Simulation summary

| Formula | Symmetry | System | Method | Remark | Result |
|---|---|---|---|---|---|
| SrCaAsBr | R3m | - | r2SCAN+rVV10 | - | EFG Vzz (Sr) 2.70 ×10²¹ V/m²; quadrupole asymmetry parameter for strontium 0.00; magnitude of the Sr quadrupole coupling constant 19.9 MHz; highest Sr NQR frequency 3.32 MHz; EFG Vzz (Ca) 2.29 ×10²¹ V/m²; quadrupole asymmetry parameter for calcium 0.00 |
| Ge2 La1 Ru2 Si4 Y1 | Amm2 | - | MN15-L | - | electronic density of states near the Fermi level (within about 0.4 eV) 0.348 states/eV per atom |
| Ca₃MgSe₄ (calcium magnesium selenide) | P4/mmm | Br incorporated on the Se sublattice (Br_Se) | a hydrogen-like model (on r2SCAN+rVV10's band mass) | a hydrogen-like estimate | HSE06-calculated depth ΔE of the deepest defect level from the closer of Ec and Ev 0.01 eV; dopant donor ionisation energy from the conduction-band edge calculated with HSE06 0.01 eV |
| SrCaAuGa | R3m | - | MS-B86bl | doubtful: it includes the strain energy of another functional's geometry | formation energy -0.57 eV per atom |
| CuAu-ordered Ga₀.₅Al₀.₅N | - | antisite N on the Ga sublattice (N_Ga) | r2SCAN with HSE06 band edges | - | no. of unpaired e⁻ (charge +2) 0.00; no. of unpaired e⁻ (charge +1) 1; no. of unpaired e⁻ (charge 0) 0.00; no. of unpaired e⁻ (charge -1) 1; no. of unpaired e⁻ (charge -2) 0.00 |
| BaGa₂Te₄ (barium gallium telluride) | Cccm | free carriers (electrons) | HSE06+SOC | - | absolute Seebeck coefficient S(T = 600 K) at doping level N = 1e+18 cm⁻³ -406 μV/K; absolute Seebeck coefficient S(T = 600 K) at doping level N = 1e+19 cm⁻³ -215 μV/K; absolute Seebeck coefficient S(T = 600 K) at doping level N = 1e+20 cm⁻³ -74 μV/K |
| Fe3Pt | Pmmm | - | DFT (r2SCAN) | - | N(EF) 0.54 per eV per atom |
| CoPdCu₂In intermetallic | P3m1 | - | DFT (PBEsol) | not the ground state | electronic density of states near the Fermi level (within about 0.2 eV) 1.177 states/eV per atom; spin polarisation in the vicinity of the Fermi level -66.53 %; stiffness matrix element C11 168.3 GPa; stiffness matrix element C12 136.0 GPa; stiffness matrix element C13 86.40 GPa; stiffness matrix element C33 216.5 GPa |
| K₄Hf₅O₁₂ (potassium hafnium oxide) | P3̄m1 | - | Boltzmann equation in the hybrid HSE06 | - | coherence fraction κC/κL at 300 K (HSE06, BTE) 11.35 %; ratio of largest to smallest principal lattice thermal conductivity at 300 K from the phonon Boltzmann equation at the HSE06 level 1.32; κL along the lowest-κ direction at 300 K (HSE06, BTE) 3.82 W/mK; phonon ⟨Γ/ω⟩ at 300 K (HSE06, BTE) 2.48 %; average lattice thermal conductivity at 300 K (HSE06) 4.63 W/mK |
| LiOsF₆ (lithium osmium fluoride) | P312 | - | BLYP | - | total magnetic moment per atom 0.38 μ_B/atom |
| Sc₅CoIr₄ intermetallic | P4/mmm | - | DFT (r2SCAN) | - | unscreened plasma frequency 4.00 eV; rms electron group velocity at EF 6.90 ×10⁵ m/s; bulk resistivity × electron mean free path 22.7 ×10⁻¹⁶ Ω m²; min. plasma freq. 3.53 eV; maximum plasma energy ħω_p 4.80 eV; product of resistivity and electron mean free path along the most favourable axis 16.3 ×10⁻¹⁶ Ω m² |
| Ag2PdO2 | Immm | - | r2SCANh | - | computed Eg (direct) 1.96 eV |